Computed values

At the Boltzmann equation in the hybrid HSE06 level, Sr2NiMoO6 [I4/m] (remark: without scattering by spins) shows a κ_L anisotropy (max/min) at 300 K from the HSE06 phonon BTE of 1.12, a κ_L along the lowest-κ direction at 300 K (HSE06, BTE) of 2.27 W m⁻¹ K⁻¹ and an average lattice thermal conductivity at 300 K from the Boltzmann transport equation (HSE06) of 2.36 W m⁻¹ K⁻¹.
According to MACE-MPA-0 (machine-learned potential), Bi4As2TeSe3 [Cm] (remark: without LO-TO splitting) has a highest Γ-point phonon frequency of 192 cm^-1.
According to DFT (r2SCAN), Hf2CoGe (hafnium cobalt germanide) [Amm2] has a first-neighbor distance r(Co–Ge) of 2.51 Å and a first-neighbor distance r(Hf–Co) of 2.64 Å.
According to GFN1-xTB (tight binding), SnSi3 (tin silicide) [Pmmn] has a lowest Γ-point phonon frequency excluding acoustic modes (imaginary reported as negative) of 57.24 cm^-1.
According to r²SCAN+rVV10, BrNpO [R-3m] has a Np spin moment magnitude (with SOC) of 3.15 μ_B.
At the r²SCAN+rVV10 level, Cs2TlInCl6 (cesium thallium indium chloride) [Fm-3m] shows a calculated direct gap E_g,dir with spin-orbit coupling included of 3.37 eV.
According to r²SCAN+D3(BJ), an ultrathin sheet of SSeTa [R3m] (1 ML) has an energy of cleavage of 0.4 J m-2.
According to DFT (r2SCAN), intermetallic Ca4PdAu [C2/c] has an ε′(633 nm) of -9.9 and an ε_2 at 633 nm of 8.2.
According to DFT (r2SCAN), a neutral N vacancy in Sr2NF [Fd-3m] (N-rich) has a formation energy before relaxation of 3.57 eV.
According to DFT (PBEsol), intermetallic Zr2Sn [P6_3/mmc] (constrained to the Ti2Sn lattice) has a mean distance to the closest neighbouring atom of 2.734 Å and an average first-shell bond length around the Zr site of 2.964 Å.
According to DFT (r2SCAN), CaRu2O6 (calcium ruthenium oxide) [P-31m] has a bulk modulus K of 111 GPa.
According to PBE0, the C–P complex (C_Si–P_Si) in β-N4Si3 has a (0/+1) defect level above the top of the valence band of 3.44 eV, a (-1/0) defect level above the top of the valence band of 4.21 eV and a (-3/-1) defect level above the top of the valence band of 4.96 eV.